Calculated properties

| crystal | space group | case | functional | result |
|---|---|---|---|---|
| grossite (monocalcium dialuminate) | - | - | DFT-HSE06 | calculated Eg 5.83 eV |
| orthorhombic AlMnYO5 | Pbam | - | r2SCAN+U | Pugh ratio (K/G) 1.82; speed of longitudinal sound waves 8.29 km/s; transverse acoustic velocity 4.67 km/s; Debye sound velocity vD 5.20 km/s; characteristic Debye temperature Θ 706 K; minimum lattice thermal conductivity 2.0 W/(m K) |
| orthorhombic Zn5Ag | Cmmm | -2.25% axial strain in the [010] direction | DFT-HSE06 | density of states within about 0.2 eV of the Fermi energy 0.274 states/eV per atom; E(ε) − E(0) 1.696 meV per atom; uniaxial stress σ (positive in tension) -1.846 GPa |
| B33 NiTi | Cmcm | -1.5% biaxial strain in the (001) plane | DFT-r2SCAN | lowest ω_opt(Γ) (< 0 if imaginary) 159.2 cm^-1 |
| rhombohedral Cd4MgS5 | R3m | negative charge carriers (e⁻) | HSE06 with spin–orbit coupling | thermopower at 900 K for a doping level of 1e+18 cm⁻³ -430 uV/K; thermopower at 900 K for a doping level of 1e+19 cm⁻³ -237 uV/K; thermopower at 900 K for a doping level of 1e+20 cm⁻³ -81 uV/K |
| trigonal Ga5Cr3Sr | P3m1 | - | DFT-r2SCAN | theoretical density 5.91 g/cc; decomposition energy ΔEd (compound minus competing phases) 63 meV per atom; cohesive energy of the solid 3.18 eV atom⁻¹; total DOS at the Fermi energy 0.29 per eV per atom |
| rhombohedral AgScSeTe | R-3m | - | DFT-r2SCAN | harmonic average of the effective mass of holes over crystal directions 0.719 m_e |
| orthorhombic SnRh2Ce | Amm2 | - | DFT-r2SCAN | reflectivity (450 nm) 57 %; reflectivity (550 nm) 57 %; reflectivity (633 nm) 56 %; reflectivity (650 nm) 56 % |